DFT results

Formula & Symmetry & Theory & Static electronic refractive index (DFT+DMFT) & experiment \\
\hline
cubic spinel cobalt ferrite & - & PBEsol+DMFT at 600 K with no U on the anions, paramagnetic, at long wavelengths & 1.899 & refractive index 2.48 (at 589 nm) \\
FeVMoO7 & P-1 & PBEsol+DMFT at 600 K with no U on the anions, paramagnetic, at long wavelengths & 2.226 & - \\